{"formula": "(010)-oriented Be2S3Zn surface", "sg": "Fdd2", "case": "outermost layer ZnBeS2, subsurface S, from the bulk band edges", "xc": "hybrid DFT (HSE06)", "surface electron affinity [eV]": 2.73}